DFT results

We ran r²SCAN on Fe2P-type HfO<sub>2</sub> and found that its unit cell volume is 88.02 Å³ and its number of formula units Z is 3.
When C<sub>7</sub>N (space group R3m) is calculated with r²SCAN, the unit cell volume (hexagonal axes, 24 atoms) is 211.4 Å³ and the volume per atom is 8.810 Å³.
When Ga<sub>8</sub>As<sub>7</sub>Sb (space group P-4m2) is calculated with r²SCAN, the unit cell volume is 375.4 Å³ and the number of formula units Z is 1.
We ran PBEsol on ordered ZnS<sub>0.8</sub>Se<sub>0.2</sub> (space group Imm2) and found that its unit cell volume (20 atoms) is 396.0 Å³.